DFT results

[PET-OMAD-S (machine-learned potential)] TaRh₂Al (P4/mmm): unit-cell volume (4 atoms) = 57.08 Å³
[r2SCAN+U] MnBr (C2/m): volume of the unit cell = 216.1 Å³, number of formula units Z = 4
[r²SCAN] SrCaWMoO₈ (I4̄): conventional cell volume = 331.5 Å³, number of atoms in the cell = 24
[r²SCAN] AuSn₃P₂ (I4/mmm): volume of the unit cell = 263.2 Å³, number of formula units Z = 2, volume per atom = 21.93 Å³
[PET-OMAD-S (machine-learned potential)] Ga₆Al₄AsN₃P₆ (C2): unit cell volume = 684.4 Å³, number of formula units Z = 2, volume per atom = 17.11 Å³
[GGA-PBEsol] SnCSi₆ (R3m): volume of the conventional unit cell (hexagonal axes, 24 atoms) = 446.5 Å³
[SevenNet-l3i5 (machine-learned potential)] L10 CoNi (P4/mmm): unit cell volume = 21.70 Å³, number of atoms in the cell = 2, volume per atom = 10.85 Å³
[rev-vdW-DF2] CuGaTe₂ (P3m1): conventional cell volume = 115.0 Å³, number of formula units Z = 1
[GGA-PBEsol] Sr₄Pt₆O₁₉ (I23): cell volume V (58 atoms) = 779.5 Å³
[SevenNet-0 (machine-learned potential)] Cs₃AuO (Pm3̄m): unit cell volume (5 atoms) = 199.3 Å³, volume per atom = 39.85 Å³
[GGA-PBE] IrWO₅ (Amm2): volume of the conventional unit cell (14 atoms) = 186.2 Å³
[r2SCAN+rVV10] K5CuP2 (R-3m): cell volume V (hexagonal axes) = 679.0 Å³, number of formula units Z = 3, volume per atom = 28.29 Å³
[r2SCAN+D4+SOC] InGaSeTe (P3m1): cell volume V (8 atoms) = 242.4 Å³, volume per atom = 30.30 Å³
[r2SCAN+rVV10] FeAlSb (F-43m): volume of the unit cell = 217.3 Å³, number of formula units Z = 4
[PBE+D3(BJ)] As₂PCl (P3m1): volume of the conventional unit cell (12 atoms) = 244.9 Å³
[r²SCAN] Mg₂TiRh₃ (Cmmm): volume of the unit cell = 350.9 Å³, number of formula units Z = 4, volume per atom = 14.62 Å³
[GGA-PBEsol] Mo3Zn3N (Fd-3m): volume of the conventional unit cell = 1404 Å³, number of atoms in the cell = 112
[GGA-PBE] Hg2SeTe (P-4m2): volume of the conventional unit cell (4 atoms) = 135.4 Å³
[MACE-MPA-0 (machine-learned potential)] HfTiB4 (Immm): conventional cell volume (12 atoms) = 112.0 Å³
[GGA-PBEsol] TiRu2Ni (P4/mmm): volume of the unit cell (Z = 1) = 51.67 Å³, volume per atom = 12.92 Å³
[r2SCAN+U] FeOF (Pmc2₁): unit cell volume = 144.2 Å³, number of atoms in the cell = 12, volume per atom = 12.02 Å³
[r²SCAN] Ba2ZnOsO6 (Fm-3m): unit cell volume = 529.6 Å³, number of atoms in the cell = 40, volume per atom = 13.24 Å³
[HSEsol] ZrTe3O8 (Ia-3): unit-cell volume (96 atoms) = 1427 Å³, volume per atom = 14.86 Å³
[r2SCAN+U] CuNi₉O₁₀ (P1̄): unit cell volume = 183.6 Å³, number of formula units Z = 1
[HSE03] alpha-ZrSi (Pnma): volume of the unit cell = 140.2 Å³, number of atoms in the cell = 8, volume per atom = 17.52 Å³
[rVV10] B2 AuLi: cell volume (2 atoms) = 31.25 Å³, volume per atom = 15.63 Å³
[r²SCAN] B-Ta2O5 (C2/c): cell volume V = 335.4 Å³, number of formula units Z = 4, volume per atom = 11.98 Å³
[r²SCAN] Ag₃HgRu₄O₁₂ (R3m): volume of the conventional unit cell (hexagonal axes) = 778.2 Å³, number of formula units Z = 3
[HSE06+D3(BJ)] ZrTiVTe₆ (Cm) (remark: not the ground state): unit-cell volume = 473.9 Å³, number of formula units Z = 2, volume per atom = 26.33 Å³
[r²SCAN] HfTiGe2O8 (I-4m2): unit cell volume (24 atoms) = 265.4 Å³, volume per atom = 11.06 Å³
[DFT-LDA] CaSr₃O₈ (R3̄): unit cell volume (hexagonal axes) = 513.9 Å³, number of formula units Z = 3
[r2SCAN+rVV10] BaRu₂Si (Cmcm): unit cell volume = 321.0 Å³, number of formula units Z = 4